DFT results

- La2 Nb1 O12 Tl1 W2 [C2/c]: DFT (r2SCAN) volume of the unit cell 1084 Å³, number of formula units Z 4, volume per atom 15.06 Å³
- Hg3STe2 [Cm]: PET-MAD-S 1.6 (machine-learned potential) volume of the unit cell 385.4 Å³, number of atoms in the cell 12
- Ti6AlInO2 [Amm2]: SevenNet-0 (machine-learned potential) conventional cell volume 292.2 Å³, number of atoms in the cell 20, volume per atom 14.61 Å³
- NaCuHfSe3 [Pnma]: DFT (r2SCAN) unit cell volume (Z = 4) 534.2 Å³, volume per atom 22.26 Å³
- Te1 Yb1 [Fm3̄m]: DFT (r2SCAN) conventional cell volume (Z = 4) 247.1 Å³
- Li2NbO2F [P63/mmc]: DFT (r2SCAN) unit cell volume (12 atoms) 108.8 Å³, volume per atom 9.070 Å³
- Cu1 In6 Sb2 [P6̄2m]: MACE-MPA-0 (machine-learned potential) cell volume 236.3 Å³, number of formula units Z 1
- Mo2 O1 [I4₁/amd]: DFT (r2SCAN) unit cell volume 146.3 Å³, number of formula units Z 4, volume per atom 12.19 Å³
- Co3 Fe2 [I4/mmm]: PET-OMat-S (machine-learned potential) cell volume (Z = 2) 113.7 Å³
- Hg4 Mg2 S3 Se3 [P2/m]: DFT (r2SCAN) cell volume 260.4 Å³, number of formula units Z 1
- Rh1 Sc2 Zn1 [P4/mmm]: DFT (PBEsol) unit cell volume (Z = 1) 68.21 Å³
- Nb1 S2 Se2 W1 [Cm]: rev-vdW-DF2 cell volume 239.8 Å³, number of atoms in the cell 12, volume per atom 19.98 Å³
- Ba1 Hg1 S2 [Pmc2₁]: DFT (r2SCAN) cell volume V (Z = 4) 455.2 Å³
- B2 N1 P1 [I4̄2d]: DFT (r2SCAN) unit cell volume (16 atoms) 137.6 Å³, volume per atom 8.600 Å³
- At3 O4 P1 [R3]: r2SCAN+rVV10 cell volume V (hexagonal axes) 859.2 Å³, number of atoms in the cell 24
- Al1 C1 Li1 [R3̄m]: r2SCAN+rVV10 volume of the conventional unit cell (hexagonal axes) 184.3 Å³, number of formula units Z 6
- Be1 Li1 N4 P1 Sn1 [I4̄]: DFT (r2SCAN) unit cell volume 160.5 Å³, number of atoms in the cell 16, volume per atom 10.03 Å³
- Cl3 I1 Pd2 [P1]: r2SCAN+rVV10 conventional cell volume 147.6 Å³, number of formula units Z 1
- Ru1 Si1 Ta1 [Pnma]: DFT (PBEsol) conventional cell volume (12 atoms) 173.3 Å³
- Nb7 Ta2 [C2/m]: DFT (PBEsol) volume of the unit cell (Z = 2) 316.0 Å³, volume per atom 17.55 Å³
- In2GaAl3Sb6 [P31m]: DFT (r2SCAN) cell volume V (12 atoms) 373.5 Å³
- Al2 O7 Si2 [C2/c]: DFT (r2SCAN) unit cell volume 462.0 Å³, number of atoms in the cell 44
- Al1 H1 O2 [Fdd2]: DFT (r2SCAN) cell volume V (Z = 16) 444.8 Å³
- As1 K1 Sn1 [P6₃mc]: vdW-DF3-opt2 conventional cell volume 187.8 Å³, number of atoms in the cell 6